Simulation summary

* KAcTiO4 (space group P4/nmm): r²SCAN nearest-neighbour Ti–O distance 1.73 Å, nearest-neighbour Ac–O distance 2.53 Å, nearest-neighbour K–O distance 2.74 Å
* monoclinic Ca3In2N4 (space group C2/c): r²SCAN nearest-neighbour In–N distance 2.14 Å, nearest-neighbour Ca–N distance 2.38 Å
* tetragonal Sr2PtAg3Sn4 (space group P-4m2): r²SCAN nearest-neighbour Ag–Sn distance 2.71 Å, nearest-neighbour Pt–Sn distance 2.71 Å, nearest-neighbour Sr–Pt distance 3.57 Å
* Na5V3F12 (space group P-62m): r²SCAN+U nearest-neighbour V–F distance 2.00 Å, nearest-neighbour Na–F distance 2.26 Å
* La5NiAu2 (space group Pbam): r²SCAN nearest-neighbour La–Ni distance 2.70 Å, nearest-neighbour La–Au distance 3.10 Å
* ferroelectric CsH2AsO4: r²SCAN nearest-neighbour H–O distance 1.03 Å, nearest-neighbour As–O distance 1.66 Å, nearest-neighbour Cs–O distance 3.07 Å
* orthorhombic Y2ZrNiCu2Al3 (space group Amm2): r²SCAN nearest-neighbour Ni–Al distance 2.51 Å, nearest-neighbour Cu–Al distance 2.61 Å, nearest-neighbour Zr–Ni distance 2.69 Å, nearest-neighbour Y–Ni distance 2.87 Å
* monoclinic Mg2Ni2In3 (space group C2/m): r²SCAN nearest-neighbour Ni–In distance 2.54 Å, nearest-neighbour Mg–Ni distance 2.75 Å
* monoclinic RuRh2Pt6 (space group C2/m): r²SCAN nearest-neighbour Rh–Pt distance 2.72 Å, closest Pt–Pt contact distance 2.74 Å, nearest-neighbour Ru–Pt distance 2.75 Å
* orthorhombic DyY3V4O16 (space group C222): r²SCAN nearest-neighbour V–O distance 1.71 Å, nearest-neighbour Dy–O distance 2.30 Å, nearest-neighbour Y–O distance 2.30 Å
* monoclinic Ni8Pt2Zn (space group C2/m): r²SCAN closest Ni–Ni contact distance 2.44 Å, nearest-neighbour Ni–Zn distance 2.48 Å, nearest-neighbour Ni–Pt distance 2.50 Å
* CoInSn2Te (space group P4/mmm): r²SCAN+rVV10 nearest-neighbour Co–Sn distance 2.45 Å, nearest-neighbour Co–In distance 2.51 Å, nearest-neighbour In–Te distance 3.47 Å
* trigonal Tl3Mg2SnF9 (space group P-3m1): r²SCAN nearest-neighbour Mg–F distance 1.98 Å, nearest-neighbour Sn–F distance 2.36 Å, nearest-neighbour Tl–F distance 2.93 Å
* Ba2LuInS5 (space group Cmc21): r²SCAN+rVV10 nearest-neighbour In–S distance 2.40 Å, nearest-neighbour Lu–S distance 2.57 Å, nearest-neighbour Ba–S distance 3.13 Å
* tetragonal Cs2ThBrCl5 (space group I4mm): r²SCAN+rVV10 nearest-neighbour Th–Cl distance 2.68 Å, nearest-neighbour Th–Br distance 2.84 Å, nearest-neighbour Cs–Cl distance 3.77 Å
* monoclinic Cu3SnP7 (space group P2_1/m): r²SCAN closest P–P contact distance 2.19 Å, nearest-neighbour Cu–P distance 2.26 Å, nearest-neighbour Sn–P distance 2.62 Å
* tetragonal SrCoSn3 (space group I4mm): r²SCAN nearest-neighbour Co–Sn distance 2.44 Å, nearest-neighbour Sr–Sn distance 3.39 Å
* cubic LiLuCuAl (space group F-43m): r²SCAN nearest-neighbour Li–Al distance 2.76 Å, nearest-neighbour Li–Lu distance 2.76 Å, nearest-neighbour Lu–Cu distance 2.76 Å
* monoclinic Y4GaTe3 (space group P2/c): r²SCAN+rVV10 nearest-neighbour Y–Ga distance 2.83 Å, nearest-neighbour Y–Te distance 3.04 Å
* YMgIr (space group Pnma): r²SCAN nearest-neighbour Mg–Ir distance 2.72 Å, nearest-neighbour Y–Ir distance 2.92 Å
* hexagonal ScZnSi (space group P6_3/mmc): r²SCAN nearest-neighbour Zn–Si distance 2.38 Å, nearest-neighbour Sc–Zn distance 2.78 Å, nearest-neighbour Sc–Si distance 2.86 Å
* Cu2CoF6 (space group C2/m): r²SCAN+U nearest-neighbour Cu–F distance 1.88 Å, nearest-neighbour Co–F distance 1.98 Å
* tetragonal Sc2TiCu (space group P4/mmm): r²SCAN nearest-neighbour Sc–Cu distance 2.81 Å, nearest-neighbour Sc–Ti distance 3.09 Å
* monoclinic Ba3CeTh2P6 (space group C2/m): r²SCAN+rVV10 nearest-neighbour Ce–P distance 2.90 Å, nearest-neighbour Th–P distance 2.93 Å, nearest-neighbour Ba–P distance 3.27 Å
* trigonal Ba3ScHf2O9 (space group P-3m1): r²SCAN nearest-neighbour Hf–O distance 2.07 Å, nearest-neighbour Sc–O distance 2.11 Å, nearest-neighbour Ba–O distance 2.94 Å
* orthorhombic Ni3Al2B2 (space group Cmmm): r²SCAN closest B–B contact distance 1.74 Å, nearest-neighbour Ni–B distance 2.15 Å, nearest-neighbour Al–B distance 2.33 Å, nearest-neighbour Ni–Al distance 2.47 Å
* tetragonal SrMgRh (space group P4/nmm): r²SCAN nearest-neighbour Mg–Rh distance 2.71 Å, nearest-neighbour Sr–Rh distance 3.19 Å
* orthorhombic Ca2NpTaN5 (space group Cmc2_1): r²SCAN nearest-neighbour Ta–N distance 1.87 Å, nearest-neighbour Np–N distance 2.15 Å, nearest-neighbour Ca–N distance 2.43 Å
* K3Ac2NpS6 (space group C2/m): r²SCAN+rVV10 nearest-neighbour Np–S distance 2.86 Å, nearest-neighbour Ac–S distance 2.99 Å, nearest-neighbour K–S distance 3.21 Å
* tetragonal La2Pd3ZnAl4 (space group P-4m2): r²SCAN nearest-neighbour Pd–Al distance 2.51 Å, nearest-neighbour Zn–Al distance 2.57 Å, nearest-neighbour La–Al distance 3.33 Å
* hexagonal GaZr3N2 (space group P6_3/mmc): r²SCAN nearest-neighbour Zr–N distance 2.28 Å, nearest-neighbour Ga–Zr distance 2.91 Å
* cubic PbTiO3: r²SCAN nearest-neighbour Ti–O distance 1.97 Å, nearest-neighbour Pb–O distance 2.78 Å